{"compound": "MgMnI₄", "space_group": "R3̄m", "method": "r2SCAN+U+rVV10", "first-neighbor distance r(Mg–I) [Å]": 2.92, "first-neighbor distance r(Mn–I) [Å]": 2.92}
{"compound": "Sr₂Cu₂In", "space_group": "C2/c", "method": "r2SCAN meta-GGA", "V_zz(Sr) [×10²¹ V/m²]": 3.95, "quadrupole asymmetry parameter for strontium": 0.70, "size of the Sr NMR quadrupolar coupling C_Q [MHz]": 29.1, "highest NQR transition frequency for Sr [MHz]": 4.66, "V_zz(Cu) [×10²¹ V/m²]": 5.91, "quadrupole asymmetry parameter for copper": 0.19}
{"compound": "Ca₃AsCl₃", "space_group": "Pm3̄m", "system": "Dy-for-Ca substitution", "method": "HSE06 hybrid DFT", "remark": "further charges may be stable; 4f levels left out", "ε(0/+1) − E_v [eV]": 2.41, "E_c − ε(0/+1) [eV]": 0.31}
{"compound": "Sr₂FeTaO₆", "space_group": "P2₁/c", "method": "r2SCAN+U", "magnetic moment per atom [μB per atom]": 0.00}
{"compound": "Sr3Ag4Zn4", "space_group": "Immm", "method": "r2SCAN meta-GGA", "ρλ along the worst axis [×10⁻¹⁶ Ω m²]": 18.4}
{"compound": "Ti₂Rh₂SbAs", "space_group": "Pm", "system": "N-for-As substitution, position 1a, x/a = 0.25, y/b = 0, z/c = 0.24", "method": "DD-RSH-CAM", "remark": "further charges may be stable", "ε(-2/-1) − E_v [eV]": 0.68, "E_c − ε(-2/-1) [eV]": 0.68, "ε(-3/-2) − E_v [eV]": 0.75, "E_c − ε(-3/-2) [eV]": 0.60, "ε(-4/-3) − E_v [eV]": 1.14, "E_c − ε(-4/-3) [eV]": 0.21}
{"compound": "ZnTiGa₂", "space_group": "P4/mmm", "method": "DFT (PBEsol)", "lowest optical-branch frequency at the BZ center (negative for an imaginary mode) [1/cm]": 152.3}
{"compound": "KNa₂LiH₄", "space_group": "Cmcm", "method": "r2SCAN meta-GGA", "a-axis hole effective mass [m₀]": 1.2, "hole mass parallel to the c-axis [m₀]": 3.2, "m*_h,b [m₀]": 4.3}